{"compound": "InScBa2S5", "space_group": "Cmc2_1, #36", "method": "r2SCAN and r2SCAN+rVV10", "remark": "signs depend on the cell's orientation", "Pockels coefficient r13 [pm/V]": 1.92, "Pockels coefficient r51 [pm/V]": 1.89, "Pockels coefficient r42 [pm/V]": -1.57, "Pockels coefficient r23 [pm/V]": -0.59, "Pockels coefficient r33 [pm/V]": -0.30}
{"compound": "Sn3Zn2O8", "space_group": "P6_3mc, #186", "method": "r2SCAN", "remark": "signs depend on the cell's orientation", "Pockels coefficient r33 [pm/V]": 1.28, "Pockels coefficient r51 [pm/V]": -0.59, "Pockels coefficient r13 [pm/V]": -0.50}
{"compound": "MoLaO4Br", "space_group": "Pc, #7", "method": "r2SCAN", "remark": "signs depend on the cell's orientation", "Pockels coefficient r51 [pm/V]": 0.03, "Pockels coefficient r31 [pm/V]": 0.02, "Pockels coefficient r11 [pm/V]": -0.01, "Pockels coefficient r53 [pm/V]": -0.01}
{"compound": "Al3K4Si3O12Cl sodalite", "method": "r2SCAN", "remark": "signs depend on the cell's orientation", "Pockels coefficient r41 [pm/V]": 0.53}
{"compound": "B3AsO6", "space_group": "C2, #5", "method": "r2SCAN", "remark": "signs depend on the cell's orientation", "Pockels coefficient r22 [pm/V]": -0.67, "Pockels coefficient r52 [pm/V]": 0.58}